Computed values

| crystal | symmetry | case | theory | remark | result |
|---|---|---|---|---|---|
| Mn$_3$FeAl$_{11}$ | No. 1 | - | r2SCAN | - | net magnetic moment μ 0.2 Bohr magnetons per atom |
| Ta$_4$Ni$_2$N | No. 227 | $\mathrm{V_{N}}^{0}$, N-rich | r2SCAN | - | formation energy E$_f$ 4.4 eV |
| Th$_3$Al$_2$C$_2$ | No. 139 | - | r2SCAN | - | mean atoms-in-molecules (AIM) basin volume for Th 23.4 Å3; mean atoms-in-molecules (AIM) basin volume for Al 21.4 Å3; mean atoms-in-molecules (AIM) basin volume for C 17.2 Å3 |
| YFeW$_2$O$_8$ | No. 2 | - | r²SCAN+U | - | largest sphere-integrated spin magnetisation 3.34 μ_B |
| Ga$_2$SiS | No. 122 | - | r2SCAN | - | density 3.85 g/cc; signed distance to the hull of all other phases (positive above) 51 meV/atom; atomization energy per atom 3.66 eV/atom |
| HfMo$_2$O$_8$ | No. 164 | -2.4% biaxial strain in the (0001) plane | rVV10 | - | frequency of the lowest Γ-point optical mode (negative values denote imaginary frequencies) -38.75 cm-1 |
| TlSrVS$_4$ | No. 11 | - | r²SCAN+rVV10 | - | V$_{zz}$ at the Tl nucleus 2.69 ×10²¹ V/m²; η$_Q$(Tl) 0.23; V$_{zz}$ at the Sr nucleus 3.61 ×10²¹ V/m²; η$_Q$(Sr) 0.78; Sr quadrupolar coupling magnitude 26.6 MHz; highest Sr NQR frequency 4.20 MHz |
| BaLaZn$_2$Ga$_2$ | No. 164 | - | HSE03 | - | electronic density of states near the Fermi level (within about 0.2 eV) 0.351 states/eV per atom |
| Sr$_9$P$_5$N | No. 8 | - | PBE0 | - | atomic volume 31 Å^3/atom |
| RbLi5H4At2 | C222 | - | optB88-vdW | - | atomic volume 19 Å^3/atom |
| Li3PrPm2Se6 | C2/m | - | HSE06 | 4f levels left out | calculated energy gap 2.1 eV |
| LiHgN | No. 216 | - | r2SCAN | - | heat of formation 0.3 eV/atom |
| SrInTaO$_5$ | No. 15 | - | r2SCAN | - | E above hull 105 meV/atom; atomization energy per atom 6.06 eV/atom; density 6.44 g/cc; DFT+SOC formation energy -2.761 eV/atom |
| Zr$_2$Pd$_4$ZnAl | No. 164 | - | r2SCAN | - | plasma energy 4.41 eV; root mean square (RMS) electron velocity on the Fermi surface 4.53 ×10⁵ m/s; bulk resistivity × electron mean free path 12.4 ×10⁻¹⁶ Ω m²; min. plasma freq. 3.93 eV; plasma frequency along the direction where it is highest 4.63 eV; ρλ product along the best axis 11.6 ×10⁻¹⁶ Ω m² |
| CdP$_2$ | No. 33 | - | r²SCAN + SOC | - | S$_a$ (undoped, 900 K) 73 uV/K; intrinsic b-axis thermopower at 900 K -114 uV/K; intrinsic c-axis thermopower at 900 K -281 uV/K |
| Sr$_2$NiTiO$_6$ | No. 225 | - | r²SCAN+U | - | highest O NQR frequency 2.35 MHz |